TaTl3Se3S in R3m
functional: r²SCAN shifted to the HSE06 gap + SOC
ordinary-ray index of refraction at a wavelength of 589 nm: 3.13
refractive index at 589 nm for light polarized along c: 3.16

NpLu6O12 in R-3
functional: r²SCAN shifted to the HSE06 gap
ordinary-ray index of refraction at a wavelength of 589 nm: 2.10
refractive index at 589 nm for light polarized along c: 2.05

Ga2BiOF7 in Imm2
functional: r²SCAN shifted to the HSE06 gap
refractive index for 589 nm light polarised parallel to the a-axis: 1.61
nb(589 nm): 1.62
refractive index at 589 nm for light polarized along c: 1.64

CuK4Ge2O7 in P-1
functional: r²SCAN shifted to the HSE06 gap
589 nm refractive index for polarization 29° off the c-axis: 1.57
index of refraction at 20° to the a-axis for a wavelength of 589 nm: 1.59
refractive index at 589 nm for light polarized at 42° to b: 1.67

Al2CaSr2As4 in C2/m
functional: r²SCAN+rVV10 shifted to the HSE06 gap
nb(589 nm): 3.33
index of refraction at 17° to the a-axis for a wavelength of 589 nm: 3.55
589 nm refractive index for polarization 37° off the c-axis: 4.26

Cr2ScK3S6 in C2/m
functional: r²SCAN shifted to the HSE06 gap
refractive index at 589 nm normal to the ab plane: 2.37
nb(589 nm): 2.68
refractive index for 589 nm light polarised parallel to the a-axis: 2.68

C4H2ClF6N3O in P-1
functional: r²SCAN+rVV10 shifted to the HSE06 gap
index of refraction at 46° to the a-axis for a wavelength of 589 nm: 1.44
refractive index at 589 nm for light polarized at 8° to b: 1.64
589 nm refractive index for polarization 39° off the c-axis: 1.88

AuLuS2 in P6_3/mmc
functional: r²SCAN+rVV10 shifted to the HSE06 gap
ordinary-ray index of refraction at a wavelength of 589 nm: 2.43
refractive index at 589 nm for light polarized along c: 2.78

Na3B5O9·H2O in Pca2_1
functional: r²SCAN shifted to the HSE06 gap
refractive index for 589 nm light polarised parallel to the a-axis: 1.55
nb(589 nm): 1.55
refractive index at 589 nm for light polarized along c: 1.56

CuLaSrSe2S in Cmcm
functional: r²SCAN+rVV10 shifted to the HSE06 gap
refractive index for 589 nm light polarised parallel to the a-axis: 2.75
nb(589 nm): 2.71
refractive index at 589 nm for light polarized along c: 2.75

TiO5Se in C2/c
functional: r²SCAN shifted to the HSE06 gap
index of refraction at 28° to the a-axis for a wavelength of 589 nm: 1.92
nb(589 nm): 2.03
589 nm refractive index for polarization 29° off the c-axis: 2.14

MgSrO2 in Pnma
functional: r²SCAN shifted to the HSE06 gap
refractive index for 589 nm light polarised parallel to the a-axis: 1.80
nb(589 nm): 1.80
refractive index at 589 nm for light polarized along c: 1.81

TiTl2LiBr6 in C2/m
functional: r²SCAN+U+rVV10 shifted to the HSE06 gap
nb(589 nm): 2.18
index of refraction at 66° to the a-axis for a wavelength of 589 nm: 2.18
589 nm refractive index for polarization 22° off the c-axis: 2.20

Ti4Ca4GeSi3O20 in P1
functional: r²SCAN shifted to the HSE06 gap
refractive index at 589 nm normal to the bc plane: 1.94
refractive index at 589 nm for light polarized along c: 1.95
nb(589 nm): 2.11

PaIBr3 in C2/m
functional: r²SCAN+rVV10 shifted to the HSE06 gap
principal refractive index at 589 nm (axis close to the bc-plane normal): 1.89
nb(589 nm): 1.97
589 nm refractive index for polarization 4° off the c-axis: 2.00

SrYBO4 in P21/m
functional: r²SCAN shifted to the HSE06 gap
nb(589 nm): 1.82
index of refraction at 47° to the a-axis for a wavelength of 589 nm: 1.84
589 nm refractive index for polarization 29° off the c-axis: 1.86

BaSrZn2O2Se2 in P3m1
functional: r²SCAN shifted to the HSE06 gap
ordinary-ray index of refraction at a wavelength of 589 nm: 2.36
refractive index at 589 nm for light polarized along c: 2.12

SnNa8Si6O18 in R-3m
functional: r²SCAN shifted to the HSE06 gap
ordinary-ray index of refraction at a wavelength of 589 nm: 1.58
refractive index at 589 nm for light polarized along c: 1.59

Tm2Na3SbTe6 in C2/m
functional: r²SCAN+rVV10 shifted to the HSE06 gap
refractive index at 589 nm normal to the ab plane: 3.16
nb(589 nm): 3.70
refractive index for 589 nm light polarised parallel to the a-axis: 3.72

UTlNaBr6 in P-31c
functional: r²SCAN+U shifted to the HSE06 gap
ordinary-ray index of refraction at a wavelength of 589 nm: 1.87
refractive index at 589 nm for light polarized along c: 1.88

BaN in C2/m
functional: r²SCAN+rVV10 shifted to the HSE06 gap
refractive index at 589 nm for light polarized at 6° to b: 2.86
index of refraction at 14° to the a-axis for a wavelength of 589 nm: 3.14
589 nm refractive index for polarization 12° off the c-axis: 3.46

Cr12Ga2Mn3Se24 in I-4m2
functional: r²SCAN shifted to the HSE06 gap
ordinary-ray index of refraction at a wavelength of 589 nm: 3.79
refractive index at 589 nm for light polarized along c: 3.80

Mn3V2O8 in I-4
functional: r²SCAN+U shifted to the HSE06 gap
ordinary-ray index of refraction at a wavelength of 589 nm: 2.38
refractive index at 589 nm for light polarized along c: 2.25

ZrSm2S5 in Pnma
functional: r²SCAN shifted to the HSE06 gap
refractive index for 589 nm light polarised parallel to the a-axis: 3.03
nb(589 nm): 3.15
refractive index at 589 nm for light polarized along c: 3.02